Computed values

crystal	space group	case	method	remark	result
Zn4S3Te(11-20)	R3m	3.9 Å thin film	HSE06	-	calculated min. direct gap 3.754 eV
C26H32N2NiO2S4	P-1	-	r2SCAN+rVV10	-	n(C 2p) per atom summed over filled states 2.8; centre of gravity of the occupied C 2p states with respect to the top of the valence band -5.59 eV; n(O 2p) per atom summed over filled states 4.0; centre of gravity of the occupied O 2p states with respect to the top of the valence band -6.29 eV; n(S 3p) per atom summed over filled states 4.2; centre of gravity of the occupied S 3p states with respect to the top of the valence band -3.36 eV
SnAg2Te2Se	Cc	-	r2SCAN	-	average volume per atom 31 Å^3/atom
Sn3PO4F3	R3	-	HSE06	-	ΔE_f -2.1 eV per atom
SbF5	C2/c	-	r2SCAN+rVV10	-	ΔE_f -2.4 eV per atom
hcp Co	P63/mmc	Re_{Co} center, 1/36 substitution	r2SCAN	doubtful: it includes the strain energy of another functional's geometry	substitution energy E_sub 1.3 eV
CoCu3O6	Cmmm	-	r2SCAN+U	-	imaginary part of the interband dielectric function at 0.5 eV 8.0; imaginary part of the interband dielectric function at 0.75 eV 8.7; imaginary part of the interband dielectric function at 1 eV 11; imaginary part of the interband dielectric function at 1.25 eV 15; imaginary part of the interband dielectric function at 1.5 eV 16; imaginary part of the interband dielectric function at 2 eV 15
NdAlGe2O7	P21/c	-	r2SCAN	4f levels left out	hull distance 0.0 meV per atom; density ρ 5.32 g/cm³
Co3Fe2Mn	P4/mmm	-	HSE06	-	stiffness matrix element C13 83.89 GPa; stiffness matrix element C33 253.8 GPa; stiffness matrix element C44 144.6 GPa; largest atomic spin magnetic moment 3.677 Bohr magnetons; VRH Poisson's ratio 0.178; longitudinal sound speed in the polycrystalline material 6.097 km s⁻¹
YCu2Sn	P63/mmc	-	r2SCAN	-	avg. Bader charge (Y) 1.67 e; avg. Bader charge (Cu) -0.60 e; avg. Bader charge (Sn) -0.46 e
Ag2SnSe3	Imm2	Se vacancy, site 4d at 0 0.17 0.25, in the growth that favours it most	r2SCAN+rVV10 with HSE06 band edges	further charges may be stable	defect formation energy of the 0 charge state for E_F at the valence band edge 1.19 eV
RbP11	P21/m	-	r2SCAN+rVV10	-	hull distance 0.0 meV per atom; E_coh 3.48 eV per atom; density ρ 2.50 g/cm³